Simulation summary

Q: What does r2SCAN+rVV10 give for tetragonal AgGaSe4Sn (I-4, No. 82)?
A: The unit cell volume is 374.9 Å³ and the number of formula units Z is 2.

Task: estimate the HSE06 result for monoclinic CaPb2SnTe4 (P2/m, No. 10).
Answer: unit cell volume (8 atoms) 269.0 Å³

Q: What does r2SCAN+D3 give for cotunnite (Cl2Pb) (Pnma, No. 62)?
A: The unit cell volume is 312.1 Å³ and the number of atoms in the cell is 12.

Q: What does r²SCAN give for hexagonal NiPtY (P-62m, No. 189)?
A: The unit cell volume (Z = 3) is 157.0 Å³.

Task: estimate the vdW-DF3-opt1 result for hexagonal TeZn (P6_3mc, No. 186).
Answer: unit cell volume (Z = 2) 112.7 Å³

Q: What does PET-MAD-S 1.6 (machine-learned potential) give for tetragonal AsBr6Cs2Li (P4/mmm, No. 123)?
A: The unit cell volume is 323.8 Å³, the number of formula units Z is 1 and the volume per atom is 32.38 Å³.

Task: estimate the r²SCAN result for RuNb2N3 (P-3m1).
Answer: unit cell volume (6 atoms) 62.14 Å³ and volume per atom 10.36 Å³

Q: What does r²SCAN give for monoclinic ordered Ga0.25Sc0.25Al0.5N (Cm, No. 8)?
A: The unit cell volume is 149.8 Å³ and the number of atoms in the cell is 16.

Q: What does r²SCAN give for rhombohedral Al3O6Y (R3, No. 146)?
A: The unit cell volume (hexagonal axes) is 287.5 Å³ and the number of formula units Z is 3.

Task: estimate the rVV10 result for RuSi2 (Fm-3m).
Answer: unit cell volume 188.3 Å³ and number of formula units Z 4

Task: estimate the r²SCAN result for cubic Ag2Br6Ru (Fm-3m, No. 225) (remark: not the ground state).
Answer: unit cell volume (Z = 4) 976.2 Å³

Task: estimate the PET-OMat-S (machine-learned potential) result for D022 ZrAl3 (I4/mmm).
Answer: unit cell volume (8 atoms) 140.7 Å³ and volume per atom 17.59 Å³

Q: What does r²SCAN give for cubic GaGePt (F-43m, No. 216)?
A: The unit cell volume is 212.6 Å³ and the number of atoms in the cell is 12.

Q: What does r2SCANh give for rhombohedral AsCuSSi (R3m, No. 160)?
A: The unit cell volume (hexagonal axes, Z = 3) is 228.0 Å³.

Q: What does rev-vdW-DF2 give for orthorhombic NiRu3 (Pmm2, No. 25)?
A: The unit cell volume (4 atoms) is 52.03 Å³.

Task: estimate the r2SCAN+D3(BJ) result for tetragonal CdO2Sn (P4mm, No. 99).
Answer: unit cell volume (4 atoms) 66.78 Å³ and volume per atom 16.69 Å³